DFT results

r²SCAN run on BaPdSn2Ge (#107) finished: average QTAIM charge of Ba = 1.26 e, average QTAIM charge of Pd = -0.85 e, average QTAIM charge of Sn = 0.05 e, average QTAIM charge of Ge = -0.52 e
r²SCAN run on rhombohedral LaOF, at 600 kelvin finished: κ_lat (a axis) = 4.0 W m-1 K-1, κL along b = 4.0 W m-1 K-1, lattice thermal conductivity along the c axis = 2.5 W m-1 K-1
r²SCAN run on Y6RhO12 (#148), at 600 kelvin finished: κ_lat (a axis) = 2.2 W m-1 K-1, κL along b = 2.2 W m-1 K-1, lattice thermal conductivity along the c axis = 2.6 W m-1 K-1
r²SCAN run on Sr2CaPtO6 (#14) finished: abs(m_spin) on Pt (SOC) = 0.50 μ_B, abs(m_spin) on O (SOC) = 0.14 μ_B, net μ_spin (SOC) = 1.60 μB per formula unit
r2SCAN+rVV10 run on P-3m1 Ta2C(01-11) on top of P4/nmm NaMgAs(101) finished: closest atomic contact across the interface = 2.18 Å, dipole potential step across the interface = 2.45 eV
r²SCAN run on Ac3O4I (#123) finished: upper limit of the phonon spectrum = 563 cm^-1, frequency of the highest longitudinal optical (LO) mode at the Γ point = 503 cm^-1, phonon band centre = 221 cm^-1, equivalent Debye temperature for the first phonon frequency moment = 423 K, width of the largest phonon bandgap = 24 cm^-1, energy of zero-point lattice vibrations = 41.0 meV atom⁻¹
r²SCAN run on La3Ga4Si4 (#12) finished: worst-axis resistivity scaling figure of merit ρ0 × λ = 42.0 ×10⁻¹⁶ Ω m²
r²SCAN run on Be2GeO4 (Pnma), (210) surface finished: specific surface energy = 0.80 J/m²
r2SCAN+U run on Co3Mn2Cr3O16 (#8) finished: average electron effective mass = 3.20 m_e
r²SCAN run on BaMgPdAu (#160) finished: plasma frequency = 3.98 eV, Fermi velocity vF (rms) = 7.42 ×10⁵ m/s, ρλ = 24.2 ×10⁻¹⁶ Ω m², minimum plasma energy ħω_p = 2.65 eV, ωp,max = 4.49 eV, ρλ along the most favorable axis = 20.0 ×10⁻¹⁶ Ω m²
r2SCAN+D3(BJ)-ATM run on RbHgInBr6 (#149) finished: heat of formation = -1.25 eV atom⁻¹
r²SCAN run on GdYbAgS3 (#12) finished: occupied Yb 4f band centre relative to EF = -0.17 eV, sulfur 3p occupation number per atom = 4.7, occupied S 3p band centre relative to EF = -4.17 eV
r²SCAN run on DyCo2B2 (#139) finished: dω_max/dP = 3.6 cm-1/GPa, −∂ln ν/∂ln V for the topmost phonon mode = 0.89, minimum mode Grüneisen parameter γ_min (ω ≥ 50 cm-1) = -0.29, bulk modulus of elasticity = 151 GPa
r2SCAN and r2SCAN+rVV10 run on BaZnCl4 (Pnna) finished: ε∞ = 2.90, ε_ionic = 3.65, index of refraction = 1.70, optical anisotropy Δn = 0.045, R (below Eg) = 0.068, electronic contribution to the polarizability = 15.5 Å³ per formula unit
r²SCAN run on LaP2 (#14) finished: elastic stiffness C46 = -1.1 GPa
r2SCAN+rVV10 shifted to the HSE06 gap run on BaAg2SiTe2S2 (Fmm2) finished: refractive index for 589 nm light polarised parallel to the a-axis = 2.87, index of refraction for b-polarized light (589 nm) = 3.00, refractive index along the c axis at 589 nm = 2.75
r²SCAN run on CuGaSn (F-43m) finished: elastic stiffness C11 = 113 GPa, elastic stiffness C12 = 64.6 GPa, elastic stiffness C44 = 25.9 GPa
r²SCAN run on SrCa2ZnO4 (#63) finished: shear modulus = 59.2 GPa, Young's modulus E = 150 GPa, negative ratio of transverse to axial strain = 0.27, density = 4.38 g/cm^3, bulk modulus (K) = 107 GPa, A^U = 0.48
r²SCAN run on Sc4GeTe2Se (#10) finished: imaginary part of the dielectric constant due to interband transitions at 3 eV = 7.9, imaginary part of the dielectric constant due to interband transitions at 5 eV = 7.8
r2SCAN+rVV10 and r2SCAN run on Y2GeTe4 (#12) finished: αh = 1.22, stabilisation energy of the hole polaron = 22 meV, m* (hole polaron) = 0.61 m_e, effective LO phonon energy ħω_LO = 18 meV
r²SCAN run on Y2Zn12Al5 (#166) finished: width of the hyperbolic frequency range = 0.00 eV, mean interband ε″ (800–2500 nm) = 61
r2SCAN+SOC run on SrNiAuCd (#160), ε_biax = +1.5% in the (11-20) plane finished: N(E) within ~0.2 eV of EF = 0.449 states/eV per atom, Fermi velocity averaged over the Fermi surface = 5.319 10⁵ m/s
r²SCAN run on YCdInS4 (#74), neutral In vacancy (V(In)), In-rich conditions finished: formation enthalpy = 4.92 eV
PET-MAD-S 1.6 (machine-learned potential) run on MgBeCd2Te4 (#156) finished: bulk modulus B = 40 GPa